First-principles data

At the r²SCAN level, Y2ZnSi (space group P21/m) shows an elastic tensor component C44 of 70.7 GPa, an elastic tensor component C55 of 39.9 GPa, an elastic tensor component C66 of 55.3 GPa, an elastic tensor component C15 of -0.3 GPa, an elastic tensor component C25 of 4.2 GPa and an elastic tensor component C35 of -11.6 GPa.
At the r²SCAN level, ilmenite-type CuVO₃ (space group R-3, No. 148) shows a mean Bader basin volume V_Bader of Cu of 9.5 Å^3, a mean Bader basin volume V_Bader of V of 6.6 Å^3 and a mean Bader basin volume V_Bader of O of 11.1 Å^3.
At the r²SCAN with HSE06 band edges level, a H interstitial in K₄Na₂Si₆O₁₅ (space group C2/c, No. 15) (growth conditions most conducive to defect formation) shows a formation energy E_f of the defect with charge +1 for a Fermi level at the top of the valence band of -2.37 eV, a formation energy E_f of the defect with charge 0 for a Fermi level at the top of the valence band of 2.96 eV and a formation energy E_f of the defect with charge -1 for a Fermi level at the top of the valence band of 6.36 eV.
At the r²SCAN+DMFT at 600 K with J = 0.9 eV and a fixed double counting, paramagnetic level, TiMn2 (space group P63/mmc) (j: 0.9, double counting: fixed, bands: r2scan, kelvin: 600) shows an E_g (DMFT, paramagnetic) of 0.0 eV, a largest dynamically screened local magnetic moment along a single axis in the paramagnetic phase (DMFT) of 1.12 μB and a largest instantaneous local magnetic moment along one axis from DMFT of 2.42 μB.
According to r²SCAN shifted to the HSE06 gap, TiMnRhSi (space group F-43m) has a direct contribution to the absorption coefficient at 589 nm of 7.8 per μm and a photovoltaic efficiency limit of a 0.5 μm film from direct optical transitions of 19.1 %.
At the r²SCAN level, SrAuIn₄ (space group Pmma, No. 51) shows a reflectance at 450 nm of 73 %, a reflectance at 550 nm of 71 %, a reflectance at 633 nm of 69 % and a reflectance at 650 nm of 69 %.
According to r²SCAN, Ca8In2SiN4 (space group Ibam) has an elastic tensor component C44 of 23.7 GPa, an elastic tensor component C55 of 19.9 GPa and an elastic tensor component C66 of 30.6 GPa.
According to rVV10, HfZrSn₂Se₈ (space group P-1, No. 2) has a density of states N(E) averaged over approximately E_F ± 0.4 eV of 0.375 states/eV per atom, a Hill-averaged shear modulus G_H of 15.22 GPa, a VRH-averaged elastic modulus E of 39.86 GPa, a highest Γ-point phonon frequency of the simulation cell of 219.2 cm^-1, a mixing energy relative to ZrSnSe₄ and HfSnSe₄ in the C2/m structure of 0.129 meV per atom and a polycrystalline Poisson's ratio ν (Hill average) of 0.309.
At the HSE06 level, KBrF₆ (space group R-3m, No. 166) (remark: doubtful) shows a conduction-band effective mass of 2.84 m_0.
At the r²SCAN level, S 2p core electrons in ordered Sb₂Se₀.₇₅S₂.₂₅ (space group P-1, No. 2) (reference: 2H-TaS2, in space group 194) shows a BE relative to the VBM of 160.75 eV, a core-level shift of -0.06 eV, an initial-state shift of -0.04 eV and a final-state contribution to the CLS of -0.01 eV.
According to HSE06, Tb on Li's site in Li2MgSi (space group P-43m) (site 4e at 0.23 0.23 0.23) (remark: further charges may be stable; 4f levels left out) has an E(+/2+) - E_VBM of 0.42 eV, an E_CBM - E(+/2+) of 0.07 eV, an E(0/+) - E_VBM of 0.48 eV and an E_CBM - E(0/+) of 0.02 eV.
According to r²SCAN, AgCd3(CO3)4 (space group C2) has a magnetic moment of 0.05 μB/atom.